| Formula | Symmetry | System | Theory | Result |
|---|---|---|---|---|
| Sc6Nb3C8 | P1 | He interstitial (He_i) | DFT-r2SCAN | interstitial helium binding energy -0.86 eV; ΔV on adding one He atom 3.5 Å³; total magnetic moment of the cell with one extra He atom relative to the pristine cell -0.85 Bohr magnetons |
| Pd5Au2Zn | I4/mmm | - | DFT-r2SCAN | imaginary dielectric function ε2 (interband only) at 3 eV 11; imaginary dielectric function ε2 (interband only) at 5 eV 5.2 |